Calculated properties

CdCu2S2Se2Si [C2], Se-site vacancy, at the chemical potential limit most favorable to the defect | r²SCAN with HSE06 band edges | formation energy with Fermi level in mid gap 1.87 eV
CdCu2Se3SnTe [Cm], Mg substitutional on Cu, at the chemical potential limit most favorable to the defect | r²SCAN+rVV10 with HSE06 band edges | formation energy with Fermi level in mid gap 0.47 eV
monoclinic Dy2O3 [C2/m], N on O's site, site 2a at 0 0 0, in the growth that favours it most | r²SCAN with HSE06 band edges (remark: further charges may be stable) | formation energy with Fermi level in mid gap 1.07 eV
Hf2N2O [I4/mmm], interstitial H, at the chemical potential limit most favorable to the defect | r²SCAN with HSE06 band edges | formation energy with Fermi level in mid gap 1.15 eV
Cu2Na2S4Zr [C2/m], Mg substitutional on Na, at the chemical potential limit most favorable to the defect | r²SCAN with HSE06 band edges (remark: further charges may be stable) | formation energy with Fermi level in mid gap 1.26 eV
Bi2DyIO4 [P4/mmm], Bi antisite on the Dy site, at the chemical potential limit most favorable to the defect | r²SCAN with HSE06 band edges (remark: further charges may be stable) | formation energy with Fermi level in mid gap 0.08 eV
Dy3AgGeS7 [P63], Al on Ge's site, in the growth that favours it most | r²SCAN with HSE06 band edges | formation energy with Fermi level in mid gap 0.13 eV
BiRhS [P213], P on S's site, in the growth that favours it most | r²SCAN with HSE06 band edges | formation energy with Fermi level in mid gap 1.00 eV
Li3Sb2Sm [P-3m1], Li self-interstitial, at the chemical potential limit most favorable to the defect | r²SCAN with HSE06 band edges | formation energy with Fermi level in mid gap 0.58 eV
N2SeZr2 [P63/mmc], Zr-site vacancy, at the chemical potential limit most favorable to the defect | r²SCAN with HSE06 band edges | formation energy with Fermi level in mid gap 6.13 eV
Al6Ge5 [R-3c], Si substitutional on Ge, at (0.35, 0, 0.25), Wyckoff 18e, for the growth condition that minimizes the defect's E_f | r²SCAN with HSE06 band edges | formation energy with Fermi level in mid gap 0.22 eV
AsCd2P3Sn2 [C2], Sn antisite on the Cd site, at the chemical potential limit most favorable to the defect | r²SCAN+rVV10 with HSE06 band edges (remark: further charges may be stable) | formation energy with Fermi level in mid gap 0.38 eV